Calculations on cryolite-type Na3NiF6 with r2SCAN+U yield a molar heat capacity at constant volume at 50 K of 42 J/(mol K), a molar heat capacity at constant volume at 100 K of 110 J/(mol K), a molar heat capacity at constant volume at 200 K of 187 J/(mol K), a molar heat capacity at constant volume at 298 K of 216 J/(mol K), a molar heat capacity at constant volume at 600 K of 240 J/(mol K) and a molar heat capacity at constant volume at 1000 K of 246 J/(mol K). With DFT (r2SCAN), we obtain for Mg2CdO3 in P-3m1 a molar heat capacity at constant volume at 50 K of 11.4 J/(mol K), a molar heat capacity at constant volume at 100 K of 41.4 J/(mol K), a molar heat capacity at constant volume at 200 K of 94.8 J/(mol K), a molar heat capacity at constant volume at 298 K of 119.4 J/(mol K), a molar heat capacity at constant volume at 600 K of 141.0 J/(mol K) and a molar heat capacity at constant volume at 1000 K of 146.4 J/(mol K). With r2SCAN+U, we obtain for V3Si2O8 in Pc a molar heat capacity at constant volume at 50 K of 13 J/(mol K), a molar heat capacity at constant volume at 100 K of 60 J/(mol K), a molar heat capacity at constant volume at 200 K of 156 J/(mol K), a molar heat capacity at constant volume at 298 K of 216 J/(mol K), a molar heat capacity at constant volume at 600 K of 287 J/(mol K) and a molar heat capacity at constant volume at 1000 K of 309 J/(mol K). Calculations on 2H-AgGaO2 in P63/mmc with DFT (r2SCAN) yield a molar heat capacity at constant volume at 50 K of 16.0 J/(mol K), a molar heat capacity at constant volume at 100 K of 35.6 J/(mol K), a molar heat capacity at constant volume at 200 K of 64.0 J/(mol K), a molar heat capacity at constant volume at 298 K of 79.2 J/(mol K), a molar heat capacity at constant volume at 600 K of 93.6 J/(mol K) and a molar heat capacity at constant volume at 1000 K of 97.6 J/(mol K). With DFT (r2SCAN), we obtain for Sr4Sb6O19 in I23 a molar heat capacity at constant volume at 50 K of 93 J/(mol K), a molar heat capacity at constant volume at 100 K of 229 J/(mol K), a molar heat capacity at constant volume at 200 K of 429 J/(mol K), a molar heat capacity at constant volume at 298 K of 542 J/(mol K), a molar heat capacity at constant volume at 600 K of 667 J/(mol K) and a molar heat capacity at constant volume at 1000 K of 702 J/(mol K). With r2SCAN+U, we obtain for MgMnGa2O6 in R3 a molar heat capacity at constant volume at 50 K of 12 J/(mol K), a molar heat capacity at constant volume at 100 K of 53 J/(mol K), a molar heat capacity at constant volume at 200 K of 133 J/(mol K), a molar heat capacity at constant volume at 298 K of 180 J/(mol K), a molar heat capacity at constant volume at 600 K of 228 J/(mol K) and a molar heat capacity at constant volume at 1000 K of 241 J/(mol K). With DFT (r2SCAN), we obtain for K4BaSi3O9 in Ama2 a molar heat capacity at constant volume at 50 K of 88 J/(mol K), a molar heat capacity at constant volume at 100 K of 177 J/(mol K), a molar heat capacity at constant volume at 200 K of 267 J/(mol K), a molar heat capacity at constant volume at 298 K of 316 J/(mol K), a molar heat capacity at constant volume at 600 K of 382 J/(mol K) and a molar heat capacity at constant volume at 1000 K of 408 J/(mol K). With DFT (r2SCAN), we obtain for K2Se2O7 in C2/c a molar heat capacity at constant volume at 50 K of 67 J/(mol K), a molar heat capacity at constant volume at 100 K of 122 J/(mol K), a molar heat capacity at constant volume at 200 K of 179 J/(mol K), a molar heat capacity at constant volume at 298 K of 210 J/(mol K), a molar heat capacity at constant volume at 600 K of 251 J/(mol K) and a molar heat capacity at constant volume at 1000 K of 265 J/(mol K). With r2SCAN+rVV10, we obtain for CsAgBr2 in P4/nmm a molar heat capacity at constant volume at 50 K of 69.6 J/(mol K), a molar heat capacity at constant volume at 100 K of 89.2 J/(mol K), a molar heat capacity at constant volume at 200 K of 96.8 J/(mol K), a molar heat capacity at constant volume at 298 K of 98.4 J/(mol K), a molar heat capacity at constant volume at 600 K of 99.6 J/(mol K) and a molar heat capacity at constant volume at 1000 K of 99.6 J/(mol K). Calculations on Pr2(C2O4)(HPO3)2·4H2O in P-1 with DFT (r2SCAN) yield a molar heat capacity at constant volume at 50 K of 93 J/(mol K), a molar heat capacity at constant volume at 100 K of 201 J/(mol K), a molar heat capacity at constant volume at 200 K of 330 J/(mol K), a molar heat capacity at constant volume at 298 K of 414 J/(mol K), a molar heat capacity at constant volume at 600 K of 552 J/(mol K) and a molar heat capacity at constant volume at 1000 K of 630 J/(mol K). Calculations on cubic Cs2AgSbCl6 with r2SCAN+rVV10 yield a molar heat capacity at constant volume at 50 K of 143 J/(mol K), a molar heat capacity at constant volume at 100 K of 203 J/(mol K), a molar heat capacity at constant volume at 200 K of 235 J/(mol K), a molar heat capacity at constant volume at 298 K of 242 J/(mol K), a molar heat capacity at constant volume at 600 K of 248 J/(mol K) and a molar heat capacity at constant volume at 1000 K of 249 J/(mol K). Calculations on Sb2(PO4)3 in R-3 with DFT (r2SCAN) yield a molar heat capacity at constant volume at 50 K of 48 J/(mol K), a molar heat capacity at constant volume at 100 K of 116 J/(mol K), a molar heat capacity at constant volume at 200 K of 214 J/(mol K), a molar heat capacity at constant volume at 298 K of 277 J/(mol K), a molar heat capacity at constant volume at 600 K of 366 J/(mol K) and a molar heat capacity at constant volume at 1000 K of 400 J/(mol K). Calculations on Mg(HSO4)2 in P21/c with DFT (r2SCAN) yield a molar heat capacity at constant volume at 50 K of 34 J/(mol K), a molar heat capacity at constant volume at 100 K of 79 J/(mol K), a molar heat capacity at constant volume at 200 K of 142 J/(mol K), a molar heat capacity at constant volume at 298 K of 185 J/(mol K), a molar heat capacity at constant volume at 600 K of 255 J/(mol K) and a molar heat capacity at constant volume at 1000 K of 289 J/(mol K). When BaY2F8 (C2/m) is measured, the heat capacity is 230 J/(mol K) (monoclinic). Calculations on BaY2F8 in C2/m with DFT (r2SCAN) yield a molar heat capacity at constant volume at 50 K of 45 J/(mol K), a molar heat capacity at constant volume at 100 K of 120 J/(mol K), a molar heat capacity at constant volume at 200 K of 208 J/(mol K), a molar heat capacity at constant volume at 298 K of 240 J/(mol K), a molar heat capacity at constant volume at 600 K of 265 J/(mol K) and a molar heat capacity at constant volume at 1000 K of 271 J/(mol K). Calculations on SbSBr in Pnma with r2SCAN+rVV10 yield a molar heat capacity at constant volume at 50 K of 31.8 J/(mol K), a molar heat capacity at constant volume at 100 K of 51.9 J/(mol K), a molar heat capacity at constant volume at 200 K of 66.6 J/(mol K), a molar heat capacity at constant volume at 298 K of 70.8 J/(mol K), a molar heat capacity at constant volume at 600 K of 73.8 J/(mol K) and a molar heat capacity at constant volume at 1000 K of 74.4 J/(mol K). Calculations on CsK2Sc(PO4)2 in P-3m1 with DFT (r2SCAN) yield a molar heat capacity at constant volume at 50 K of 64 J/(mol K), a molar heat capacity at constant volume at 100 K of 136 J/(mol K), a molar heat capacity at constant volume at 200 K of 210 J/(mol K), a molar heat capacity at constant volume at 298 K of 252 J/(mol K), a molar heat capacity at constant volume at 600 K of 311 J/(mol K) and a molar heat capacity at constant volume at 1000 K of 333 J/(mol K).